Nb₃Sb(PO₄)₆ in Pc by r²SCAN => mean Nb Bader volume 8.9 Å^3, mean Sb Bader volume 15.9 Å^3, mean P Bader volume 2.8 Å^3, mean O Bader volume 16.8 Å^3
TmAgSi in P-62m by r²SCAN => product of resistivity and electron mean free path along the least favourable axis 116 ×10⁻¹⁶ Ω m²
KIrSe2 in R3m by PBEsol => Debye temperature (elastic) 249.3 K
Li₄BaSb₂ in R3̄m by PBEsol => lowest zone-center optical phonon frequency (negative if imaginary) 61.47 cm⁻¹